Computed values

Crystal  Space group  Functional  Remark  Energy of mixing ΔE_mix (reference states: Pt2CuGa and Pt2AgGa, both in space group I4/mmm) [meV per atom]
Pt4CuAgGa2  Cmmm  r2SCAN+D3(BJ)-ATM  doubtful: the cell and its end members may not have kept one structure  11.83